Simulation summary

[MACE-MPA-0 (machine-learned potential)] Bi₂Pb₂O₇ in Fd3̄m, no. 227: lowest optical phonon at the zone centre (negative if imaginary) = -59.98 cm⁻¹
[N12] In₃Al₃NP₅ in P3m1, no. 156, at 4.5 GPa: lowest optical phonon at the zone centre (negative if imaginary) = 36.02 cm⁻¹
[r²SCAN] Ba₂AlNbO₆ in Fm3̄m, no. 225: lowest optical phonon at the zone centre (negative if imaginary) = 139.5 cm⁻¹
[HSE06] Zr₆AlN in R3̄, no. 148: lowest optical phonon at the zone centre (negative if imaginary) = 79.04 cm⁻¹
[SevenNet-l3i5 (machine-learned potential)] Hf₄SnPbAs₆ in I4̄2m, no. 121, +1.6% biaxial strain in the (100) plane: lowest optical phonon at the zone centre (negative if imaginary) = 29.92 cm⁻¹
[PBEsol] ZrNiZnAl in P-3m1: lowest optical phonon at the zone centre (negative if imaginary) = 115.7 cm⁻¹, resistivity from phonons at 300 K (in the basal plane) = 55.42 μΩ cm, resistivity from phonons at 300 K (along c) = 58.27 μΩ cm, electron-phonon coupling constant λ = 0.381, electrons' mean free path at 300 K = 5.471 nm
[HSE06] CsZn₄P₂As in P4/mmm, no. 123: lowest optical phonon at the zone centre (negative if imaginary) = 43.11 cm⁻¹
[Stillinger-Weber (force field)] ordered Hg₀.₂Zn₀.₈S₀.₂Se₀.₈ in R3m, no. 160, +0.5% biaxial strain in the (10-10) plane: lowest optical phonon at the zone centre (negative if imaginary) = 36.76 cm⁻¹
[PET-OMAD-S (machine-learned potential)] SrNiF₆ in R3̄m, no. 166, at 4 GPa: lowest optical phonon at the zone centre (negative if imaginary) = -50.03 cm⁻¹
[PBEsol+D3] H₄NBr phase III: lowest optical phonon at the zone centre (negative if imaginary) = 79.07 cm⁻¹
[r2SCAN+rVV10] ordered GeS₀.₅Te₀.₅ in R3m, no. 160: lowest optical phonon at the zone centre (negative if imaginary) = 65.23 cm⁻¹
[SevenNet-l3i5 (machine-learned potential)] Sc₂HfGa in P4/mmm, no. 123: lowest optical phonon at the zone centre (negative if imaginary) = 68.46 cm⁻¹
[LDA] SnCdSeTe in P6₃mc, no. 186: lowest optical phonon at the zone centre (negative if imaginary) = 16.23 cm⁻¹
[HSE06] InGaS₂Se in Cm, no. 8, +0.75% biaxial strain in the (001) plane: lowest optical phonon at the zone centre (negative if imaginary) = 38.39 cm⁻¹
[r²SCAN] KPN₂ in Fd3̄m, no. 227: lowest optical phonon at the zone centre (negative if imaginary) = -222.2 cm⁻¹
[PET-OMat-S (machine-learned potential)] AgF₂ in P2₁/c, no. 14, +1% biaxial strain in the (001) plane, other dimensions held: lowest optical phonon at the zone centre (negative if imaginary) = 58.37 cm⁻¹